Task: estimate the r2SCAN result for ordered ZrIn0.8Ga0.2 (P4/mmm, tetragonal).
Answer: density of states at the Fermi level 0.55 per eV per atom